orthorhombic ZnSc4HfAs6O24 (Imm2) | r2SCAN meta-GGA | unit cell volume 827.3 Å³ | number of formula units Z 2
tetragonal PdBa2O2Cl2 (I4/mmm) | r2SCAN meta-GGA | cell volume 290.4 Å³ | number of atoms in the cell 14
Ca3NdPd4 (P4/mmm) | DFT (PBEsol) | volume of the unit cell (8 atoms) 169.9 Å³
monoclinic Sn3Ba2O8 (C2/m) | r2SCAN0 | unit-cell volume (26 atoms) 413.1 Å³ | volume per atom 15.89 Å³
monoclinic B5C2 (C2/m) | r2SCAN meta-GGA | unit-cell volume (Z = 4) 192.1 Å³
MgZn2S2Te (Imm2) | r2SCAN+D4 | volume of the conventional unit cell (12 atoms) 279.3 Å³
tetragonal Al4CN2O (I-42m) | r2SCAN+D4 | unit-cell volume (16 atoms) 171.4 Å³
clausthalite (PbSe) | SCAN | unit-cell volume (Z = 4) 233.0 Å³